Task: estimate the r²SCAN result for tetragonal BaMg6Tl2 [P4/mmm].
Answer: mean Bader basin volume (Ba) 30.6 Å³, mean Bader basin volume (Mg) 18.9 Å³ and mean Bader basin volume (Tl) 49.3 Å³

Q: What does r²SCAN give for tetragonal ZrIr4Sn6 [I-42m]?
A: The mean Bader basin volume (Zr) is 16.9 Å³, the mean Bader basin volume (Ir) is 23.0 Å³ and the mean Bader basin volume (Sn) is 20.5 Å³.